{"formula": "AlNb", "sg": "P-6m2", "xc": "PBEsol", "unit cell volume (Z = 1) [Å³]": 33.84, "volume per atom [Å³]": 16.92}